Compound & Symmetry & Case & Method & Result \\
\hline
MnMgGe$_2$O$_6$ & C2/c, monoclinic & (110) surface, O termination above Mn & r2SCAN+U & tensile surface stress averaged over directions 1.7 N/m \\
beta-Ga$_2$O$_3$ & - & ($\mathrm{O_{i}}$ + $\mathrm{O_{i}}$) complex & DFT-r2SCAN & metastable transition level above valence band (+2/+1) 0.21 eV; metastable transition level above valence band (+1/0) 0.66 eV; metastable transition level above valence band (0/-1) 2.16 eV; metastable transition level above valence band (-1/-2) 1.69 eV \\